When orthorhombic SrCu6Sn6 [Immm, orthorhombic] is calculated with r²SCAN, the energy above the hull (EAH) is 137 meV atom⁻¹, the cohesive energy per atom is 3.46 eV per atom, the DOS(E_F) is 0.31 per eV per atom, the band value of the electronic specific heat coefficient is 9.4 mJ/(mol K²), the volumetric mass density is 7.99 g/cc and the E_form (SOC) is -0.013 eV per atom.

When orthorhombic Sc3OsO [Cmcm, orthorhombic] is calculated with r²SCAN, the energy above the hull (EAH) is 35 meV atom⁻¹, the cohesive energy per atom is 6.14 eV per atom, the DOS(E_F) is 0.69 per eV per atom, the band value of the electronic specific heat coefficient is 8.10 mJ/(mol K²), the volumetric mass density is 7.07 g/cc and the E_form (SOC) is -1.522 eV per atom.

When V3Al7 [C2/m] is calculated with r²SCAN, the energy above the hull (EAH) is 75 meV atom⁻¹, the cohesive energy per atom is 4.17 eV per atom, the DOS(E_F) is 0.45 per eV per atom, the band value of the electronic specific heat coefficient is 10.6 mJ/(mol K²) and the volumetric mass density is 3.89 g/cc.

We ran r²SCAN on orthorhombic Ni6Zn5Ge [Cmmm, orthorhombic] and found that its energy above the hull (EAH) is 10 meV atom⁻¹, its cohesive energy per atom is 3.51 eV per atom, its DOS(E_F) is 0.51 per eV per atom, its band value of the electronic specific heat coefficient is 14.5 mJ/(mol K²) and its volumetric mass density is 8.92 g/cc.

When antiperovskite Nd3SnN is calculated with r2SCAN+rVV10 (remark: 4f levels left out), the energy above the hull (EAH) is 0.0 meV atom⁻¹, the DOS(E_F) is 0.57 per eV per atom, the band value of the electronic specific heat coefficient is 6.70 mJ/(mol K²), the volumetric mass density is 7.59 g/cc and the E_form (SOC) is -1.145 eV per atom.

When YHgIn2 [P4/mmm] is calculated with r²SCAN, the energy above the hull (EAH) is 0.0 meV atom⁻¹, the cohesive energy per atom is 2.84 eV per atom, the DOS(E_F) is 0.32 per eV per atom, the band value of the electronic specific heat coefficient is 3.04 mJ/(mol K²), the volumetric mass density is 8.98 g/cc and the E_form (SOC) is -0.522 eV per atom.

When hexagonal PdPtZn3Sn2 [P63/mmc, hexagonal] is calculated with r²SCAN, the energy above the hull (EAH) is 9 meV atom⁻¹, the cohesive energy per atom is 3.37 eV per atom, the DOS(E_F) is 0.25 per eV per atom, the band value of the electronic specific heat coefficient is 4.06 mJ/(mol K²), the volumetric mass density is 9.61 g/cc and the E_form (SOC) is -0.399 eV per atom.

When cubic Nb2Ru6B [Fm-3m, cubic] is calculated with r²SCAN, the energy above the hull (EAH) is 6 meV atom⁻¹, the cohesive energy per atom is 6.64 eV per atom, the DOS(E_F) is 0.67 per eV per atom, the band value of the electronic specific heat coefficient is 14.13 mJ/(mol K²) and the volumetric mass density is 10.81 g/cc.